Calculated properties

crystal, symmetry, case, method, "static permittivity, as AMSET was given it", polar phonon's effective energy [meV]
N2SeZr2, "P6_3/mmc, no. 194", -, phonons at Γ and the response to a field (r²SCAN), 22.9, 59
Ba2O6TeZn, "Fm-3m, no. 225", "temperature: 300, bands: hse06, carriers: electrons, doping: 19", phonons at Γ and the response to a field (r²SCAN), 18.3, 50